Calculated properties

## ordered BaSrZn0.5Cd0.5 (space group Amm2)
HSE06 hybrid DFT results
unit cell volume (12 atoms): 520.1 Å³
volume per atom: 43.34 Å³

## TaNbAsBi (space group Pc)
PET-OMAD-S (machine-learned potential) results
unit cell volume: 158.5 Å³
number of formula units Z: 2

## Al2CuPt3 (space group P3m1)
rMS-RPBEl results
unit cell volume: 87.48 Å³
number of formula units Z: 1
volume per atom: 14.58 Å³

## NbAgRb2O4 (space group I-4)
HSE06 hybrid DFT results
unit cell volume (16 atoms): 319.9 Å³

## Sc2Se (space group P4/nmm)
HSE03 results
unit cell volume (Z = 2): 132.3 Å³
volume per atom: 22.05 Å³

## In3Sn (space group I4/mmm)
PET-OMat-S (machine-learned potential) results
unit cell volume: 221.2 Å³
number of formula units Z: 2

## Ta2Si3C5 (space group P3m1)
DFT (PBEsol) results
unit cell volume (Z = 1): 118.0 Å³

## NbAs (niobium arsenide) (space group P-6m2)
r2SCAN meta-GGA results
unit cell volume (Z = 1): 35.19 Å³

## Ni3RuSrO8 (space group R-3m)
DFT (PBEsol) results
remark: doubtful
unit cell volume (hexagonal axes, 39 atoms): 503.3 Å³

## Cs4BeSb2 (space group R-3m)
r2SCAN meta-GGA results
unit cell volume (hexagonal axes): 1068 Å³
number of formula units Z: 3

## K2B4O7 (space group P-1)
DFT-LDA results
unit cell volume: 588.1 Å³
number of atoms in the cell: 52

## RhNiCuAl3 (space group Amm2)
HSEsol results
unit cell volume (Z = 2): 154.2 Å³